* monoclinic yttrium phosphide (YP$_5$) (space group No. 11): r2SCAN cell volume V 245.2 Å³, number of atoms in the cell 12
* monoclinic BiGeS$_4$ (space group No. 13): r²SCAN+rVV10 cell volume V (24 atoms) 612.0 Å³
* FePtGaO6 (space group P-31c): r²SCAN+U cell volume V (18 atoms) 187.4 Å³, volume per atom 10.41 Å³
* tetragonal chromium iridium rhodium silicide (Cr$_4$IrRhSi$_2$) (space group No. 115): PET-OMat-S (machine-learned potential) cell volume V (8 atoms) 101.2 Å³, volume per atom 12.66 Å³
* rhombohedral ScSbLa$_2$O$_6$ (space group No. 146): MACE-MPA-0 (machine-learned potential) cell volume V (hexagonal axes) 914.0 Å³, number of atoms in the cell 60, volume per atom 15.23 Å³
* orthorhombic sodium manganese chloride (Na$_2$MnCl$_4$) (space group No. 55): PBE cell volume V (Z = 2) 326.1 Å³
* hexagonal magnesium chromium nitride (MgCrN$_2$) (space group No. 194): r2SCAN cell volume V (8 atoms) 69.36 Å³
* trigonal CdMgSSe (space group No. 156): WC cell volume V (4 atoms) 101.5 Å³, volume per atom 25.37 Å³
* orthorhombic Au-Al compound Au$_2$Al (space group No. 65): SCAN+rVV10 cell volume V 191.1 Å³, number of atoms in the cell 12
* AgCuAsS3 (space group Cc): MACE-MPA-0 (machine-learned potential) cell volume V (24 atoms) 502.6 Å³
* orthorhombic thorium vanadium oxide (ThVO$_3$) (space group No. 62): r²SCAN+U cell volume V 253.0 Å³, number of formula units Z 4, volume per atom 12.65 Å³
* monoclinic SnHg$_2$GeAs$_2$P$_2$ (space group No. 5): r2SCAN cell volume V 406.2 Å³, number of formula units Z 2
* monoclinic thallium niobium oxide (TlNbO$_4$) (space group No. 13): r²SCAN+rVV10 cell volume V 152.3 Å³, number of atoms in the cell 12
* triclinic cadmium mercury zinc telluride (CdHg$_7$Zn$_2$Te$_{10}$) (space group No. 1): PET-OMAD-S (machine-learned potential) cell volume V (20 atoms) 662.9 Å³
* Cd3AsI3 (space group Cmc21): PBE cell volume V 1116 Å³, number of formula units Z 4
* cubic V-Cr compound VCr (space group No. 221): PBEsol cell volume V (Z = 1) 23.80 Å³, volume per atom 11.90 Å³
* LaCuO2 (space group P63/mmc): WC cell volume V (8 atoms) 142.4 Å³, volume per atom 17.80 Å³
* CsCl-type LaZn (space group Pm-3m): PBE+D3(BJ) cell volume V 50.73 Å³, number of formula units Z 1
* GeTaSe4 (space group P21): r²SCAN+rVV10 cell volume V (Z = 4) 553.4 Å³
* 1T-PtSe$_2$: r²SCAN+rVV10 (remark: doubtful: it relaxed to a cell whose proportions differ from the given one's by over 8%) cell volume V 63.97 Å³, number of atoms in the cell 3
* trigonal Sn$_2$GeSi$_9$ (space group No. 156): rMS-RPBEl cell volume V (12 atoms) 272.9 Å³
* monoclinic Sn$_2$S$_3$Se (space group No. 12): r²SCAN+D3(BJ) cell volume V 574.6 Å³, number of formula units Z 4
* rhombohedral sodium yttrium oxide (NaYO$_2$) (space group No. 166): PET-OMat-S (machine-learned potential) cell volume V (hexagonal axes) 169.7 Å³, number of formula units Z 3
* TaWC2 (space group P-6m2): BLYP cell volume V (8 atoms) 91.58 Å³
* AsSe3S2F (space group P1): rVV10 cell volume V (7 atoms) 173.6 Å³
* hexagonal magnesium mercury antimonide (Mg$_5$Hg$_3$Sb) (space group No. 193): r2SCAN cell volume V 396.0 Å³, number of formula units Z 2, volume per atom 22.00 Å³
* orthorhombic barium tungsten phosphide (BaW$_2$P$_2$) (space group No. 38): r2SCAN cell volume V (30 atoms) 742.5 Å³
* hexagonal LaSi$_4$C$_4$ (space group No. 187): N12 cell volume V 160.1 Å³, number of formula units Z 1
* orthorhombic lithium magnesium aluminum telluride (Li$_3$MgAlTe$_4$) (space group No. 62): r2SCAN cell volume V (Z = 4) 991.8 Å³
* tetragonal barium lead telluride (BaPbTe) (space group No. 129): r²SCAN+rVV10 cell volume V 712.8 Å³, number of formula units Z 6, volume per atom 39.60 Å³
* tetragonal cobalt ruthenium oxide (CoRuO$_4$) (space group No. 109): r²SCAN+U cell volume V 230.4 Å³, number of formula units Z 4, volume per atom 9.600 Å³
* SrZrN2 (space group R-3m): HSE06 cell volume V (hexagonal axes) 173.5 Å³, number of atoms in the cell 12, volume per atom 14.46 Å³